{"formula": "copper selenophosphate (Cu₃PSe₄)", "sg": "Pmn2₁, No. 31", "xc": "GGA-PBEsol", "volume of the unit cell (Z = 2) [Å³]": 321.6, "volume per atom [Å³]": 20.10}
{"formula": "ruthenium monoboride (RuB)", "sg": "I4₁md, No. 109", "xc": "BEEF-vdW", "cell volume V (Z = 4) [Å³]": 82.46}